According to the study of adsorption in HSE06+D4 (starting from r²SCAN's structures), the (10-10) surface of Cu2Zn3SiS6 (P31m) (slab: large) has a CO adsorption energy (HSE06+D4) of -0.61 eV.